crystal & space group & method & result \\
\hline
SiSn & Pnnm & DFT (r2SCAN) & cell volume V 215.8 Å³; number of atoms in the cell 8 \\
C14 Laves phase YbMg2 & - & DFT (r2SCAN) & conventional cell volume (12 atoms) 321.8 Å³ \\
Gd2HgS4 & I-42d & DFT (r2SCAN) & cell volume 712.0 Å³; number of atoms in the cell 28; volume per atom 25.43 Å³ \\
KNaCu2C4 & P4/mmm & SevenNet-0 (machine-learned potential) & cell volume (16 atoms) 329.7 Å³ \\
FeAlB4 & P6/mmm & DFT (r2SCAN) & unit-cell volume 49.14 Å³; number of atoms in the cell 6; volume per atom 8.190 Å³ \\
RbSbS3 & P21 & r2SCAN+rVV10 & volume of the unit cell (10 atoms) 293.7 Å³ \\
CaHgPH & P63mc & MS-B86bl & cell volume V (Z = 2) 154.8 Å³; volume per atom 19.35 Å³ \\
HfRh2 & Cmmm & DFT (r2SCAN) & volume of the unit cell (Z = 4) 188.5 Å³ \\